LiMgPdSb [F-43m] by r2SCAN -> first-neighbor distance r(Li–Mg) 2.82 Å, first-neighbor distance r(Li–Sb) 2.82 Å, first-neighbor distance r(Mg–Pd) 2.82 Å
LaV4Fe8 [I4/mmm] by r2SCAN -> mean net atomic charge of La from Bader analysis 1.32 e, mean net atomic charge of V from Bader analysis 0.66 e, mean net atomic charge of Fe from Bader analysis -0.49 e
largely disordered MgSr/amorphous Al2O3 interface, with 7 interfacial O atoms per nm² by r2SCAN with HSE06 band edges (remark: a learned potential made the glass; doubtful) -> hole Schottky barrier 5.436 eV
HgTcF6 [C2/m] by r2SCAN+rVV10 shifted to the HSE06 gap -> absorption threshold for vertical transitions at α = 1 μm⁻¹ 3.67 eV, theoretical absorption onset energy minus bandgap 0.31 eV, absorption threshold for vertical transitions at α = 10 μm⁻¹ 4.00 eV, direct absorption coefficient at 589 nm 0.00 per μm, ideal solar cell efficiency for a 0.5 μm thick absorber with direct absorption only 0.7 %
SrHg2Br6 [C2/m] by r2SCAN+rVV10 -> first-neighbor distance r(Hg–Br) 2.55 Å, first-neighbor distance r(Sr–Br) 3.06 Å
ScMn6Fe6 [Immm] by r2SCAN -> plasma energy 1.65 eV, √⟨v_F²⟩ 1.48 ×10⁵ m/s, figure of merit ρ_0λ 29.5 ×10⁻¹⁶ Ω m², min. plasma freq. 1.30 eV, ħω_p (max) 1.85 eV, ρλ along the most favorable axis 23.9 ×10⁻¹⁶ Ω m²
ScAlTa2O8 [Imm2] by PBEsol -> minimum optical phonon frequency ω_min at the Γ point (imaginary modes negative) 80.79 cm^-1, average electronic part of the relative permittivity 5.019, orientation-averaged phonon thermal conductivity at 300 K 8.051 W/(m·K), average lattice thermal conductivity of the isotopically pure crystal at 300 K 8.053 W/(m·K), orientationally averaged refractive index in the long-wavelength limit 2.240
Li4CoIrO6 [C2] by r2SCAN+U -> size of the spin moment per iridium atom with spin-orbit interaction included 0.72 Bohr magnetons
Y4Ni3Al [Pmm2], (011) surface, ending in Y over Y and Ni and, on the other side, ending in Ni over Al by r2SCAN -> mean surface energy γ 1.45 J/m^2, average isotropic surface stress (positive = tensile) 1.0 N/m
Hf5Se6Te4, Br replacing Te (BrTe) (site 3 of 4) in a sheet, 1 out of 8 by HSE06 -> work function Φ 4.63 eV
La3Rh2Pt [C2/c] by r2SCAN -> cell volume per atom 24.2 Å³ per atom
CaTi2Ir2 [I4/mmm] by r2SCAN -> magnitude of the Ti quadrupole coupling constant 20.9 MHz, highest Ti NQR frequency 4.48 MHz
La2MoO6 [I-42m] by r2SCAN (remark: signs depend on the cell's orientation) -> purely electronic Pockels coefficient r41 0.16 pm/V, purely electronic Pockels coefficient r63 0.16 pm/V
Mn6NiPt [P4/mmm] by r2SCAN -> compression modulus 119 GPa
Ba2Ti2O5 [Imma] by r2SCAN+U -> μ_0M 0.17 T, spin polarisation P(E_F) 100 %
RbGdBeTe3 [Cmcm] by r2SCAN+rVV10 -> theoretical min. direct gap 1.80 eV, theoretical band-gap energy (incl. SOC) 1.47 eV
MgCd [Pmma] by r2SCAN -> density of electronic states at ε_F 0.27 per eV per atom
Mg3MnCl8 [R-3m] by r2SCAN+U+rVV10 -> first-neighbor distance r(Mg–Cl) 2.50 Å, first-neighbor distance r(Mn–Cl) 2.54 Å
CaLaCrVO6 [Pc] by r2SCAN+U -> average Bader volume of Ca 11.5 Å^3, average Bader volume of La 16.8 Å^3, average Bader volume of Cr 7.4 Å^3, average Bader volume of V 6.7 Å^3, average Bader volume of O 11.8 Å^3
YMgPd6 [P4/mmm] by LDA -> D(E) averaged from about 0.2 eV below to about 0.2 eV above E_F 0.903 states/eV per atom
Sr4BiNTe [I4mm] by r2SCAN+rVV10 shifted to the HSE06 gap -> theoretical absorption onset energy minus bandgap 0.60 eV, absorption threshold for vertical transitions at α = 10 μm⁻¹ 2.71 eV, direct absorption coefficient at 589 nm 4.1 per μm, ideal solar cell efficiency for a 0.5 μm thick absorber with direct absorption only 16.9 %
NbCrGe [P-62m] by r2SCAN -> mean net atomic charge of Nb from Bader analysis 0.89 e, mean net atomic charge of Cr from Bader analysis 0.45 e, mean net atomic charge of Ge from Bader analysis -1.34 e
Ru0.5Ti0.5O2 [P4_2/mnm], chemically disordered alloy by r2SCAN -> E_f -2.22 eV/atom
Ti2ON2 [P1] by r2SCAN with spin–orbit coupling -> SOC-induced valence-band spin splitting 0.00 meV, SOC-induced conduction-band spin splitting 0.00 meV